Simulation summary

rev-vdW-DF2 run on cubic SrSnO3 finished: unit cell volume (5 atoms) = 70.01 Å³
GGA-PBEsol run on As1 Au3 Bi2 H3 La3 (R3) finished: cell volume (hexagonal axes, Z = 3) = 725.5 Å³
GGA-PBEsol run on Ag2PdSn (P3m1) finished: volume of the conventional unit cell (4 atoms) = 71.73 Å³, volume per atom = 17.93 Å³
MACE-MPA-0 (machine-learned potential) run on Ge1 Ir1 Ni1 (Amm2) finished: unit cell volume (Z = 6) = 244.5 Å³
r²SCAN run on Cu6 F12 Rh1 (R-3) finished: volume of the conventional unit cell (hexagonal axes, Z = 3) = 669.2 Å³
r2SCANh run on AcGaO3 (Pm-3m) finished: unit cell volume (Z = 1) = 60.85 Å³, volume per atom = 12.17 Å³
r²SCAN run on Sc3Ru2RhAl3 (P-62m) finished: unit-cell volume = 151.7 Å³, number of atoms in the cell = 9, volume per atom = 16.86 Å³
MACE-MPA-0 (machine-learned potential) run on Bi3 Sb1 Y4 (Pm-3m) finished: unit cell volume = 252.0 Å³, number of atoms in the cell = 8
HSE run on Cl5 F1 Na2 Sn1 (Cm) finished: unit cell volume (Z = 2) = 437.2 Å³
revPBE+D3 run on tetragonal CsO2 (I4/mmm) finished: volume of the unit cell (Z = 2) = 150.2 Å³, volume per atom = 25.04 Å³
OFR2 run on C1 Fe1 La1 N1 (P4/nmm) finished: volume of the unit cell = 96.11 Å³, number of formula units Z = 2
r²SCAN run on Hf1 O6 Sb2 Sr1 (R3) finished: conventional cell volume (hexagonal axes, 30 atoms) = 545.7 Å³
r²SCAN run on LiZnN (F-43m) finished: cell volume V (12 atoms) = 115.6 Å³
r2SCAN0 run on Be1 F4 Na2 (I4/mmm) finished: unit cell volume (14 atoms) = 135.2 Å³, volume per atom = 9.660 Å³
r²SCAN run on Ir4 Mg3 Zr1 (Im-3m) finished: unit cell volume = 247.7 Å³, number of atoms in the cell = 16
GGA-PBEsol run on Ba2 In1 Sn3 (Cm) finished: conventional cell volume (Z = 2) = 384.4 Å³
LDA run on Te1 Tl1 (I4/mcm) finished: unit cell volume (Z = 8) = 480.9 Å³
r²SCAN run on Y2Pd2Ag (P4/mbm) finished: cell volume (10 atoms) = 214.4 Å³
HSE06+D3 run on antiferroelectric orthorhombic NaNbO3 (Pbcm) finished: unit cell volume (Z = 8) = 458.4 Å³
r²SCAN run on FeRuIrGe (P4/nmm) finished: cell volume V (Z = 2) = 108.2 Å³, volume per atom = 13.53 Å³
GAM run on B4 C4 Li3 Na1 (P-6m2) finished: unit cell volume = 99.89 Å³, number of formula units Z = 1
r²SCAN run on Cu2 Pd3 Si1 (Cmmm) finished: cell volume = 318.5 Å³, number of formula units Z = 4
PBEsol+D3(BJ) run on SrCaSn2O6 (Amm2) finished: conventional cell volume = 248.9 Å³, number of formula units Z = 2
r2SCAN+rVV10 run on Br3 In1 (C2/m) finished: cell volume V = 494.9 Å³, number of formula units Z = 4
r²SCAN run on Al3 As2 Sb1 (Immm) finished: unit cell volume = 239.8 Å³, number of formula units Z = 2
r²SCAN run on Ag2 Bi1 Sb1 Se4 (I-4m2) finished: volume of the conventional unit cell (16 atoms) = 391.0 Å³, volume per atom = 24.44 Å³
GGA-PBE run on Mo1 N1 (P6_3/mmc) finished: unit cell volume (8 atoms) = 80.71 Å³, volume per atom = 10.09 Å³
OFR2 run on Ba2Cd2Au4ZnAg (C222) finished: unit cell volume = 478.8 Å³, number of atoms in the cell = 20
GGA-PBEsol run on Ba2Sc8Ir5Cu3 (I4/mmm) finished: unit cell volume = 721.1 Å³, number of formula units Z = 2
PET-OMat-S (machine-learned potential) run on In1 Pd6 Ti1 (P4/mmm) finished: unit cell volume (Z = 1) = 126.1 Å³
r2SCAN+rVV10 run on C2H6TeSBr4 (P-1) finished: unit-cell volume (Z = 2) = 512.7 Å³
LDA run on beta-Ti finished: volume of the conventional unit cell = 31.74 Å³, number of atoms in the cell = 2, volume per atom = 15.87 Å³